Calculated properties

| crystal | functional | remark | result |
|---|---|---|---|
| Pnma GeS(100) on R-3m GeSb2Te4(0001) | r2SCAN+rVV10 | - | work of separation 0.339 J/m²; shortest distance across 3.61 Å; interface dipole 0.00846 eV |
| film of cubic ZrO2(110) on cubic Cs2SnCl6(110), lattice match 2 | r2SCAN+rVV10 | - | work of separation 0.374 J/m²; shortest distance across 2.69 Å; interface dipole -0.372 eV |
| Pm-3m ScF3(110) on P21/m ZrS3(001) | r2SCAN+rVV10 | - | work of separation 0.09 J/m²; shortest distance across 2.99 Å; interface dipole -0.11 eV |
| film of bcc Nb(110) on hexagonal BN(0001) | r2SCAN+rVV10 | this method failed a lab check: work of separation | work of separation 0.49 J/m² |